DFT results

| Compound | Symmetry | Method | Highest zero-field quadrupole resonance frequency of the O nuclei [MHz] |
|---|---|---|---|
| SrCr3Ti4O12 | Im-3 | r2SCAN+U | 0.401 |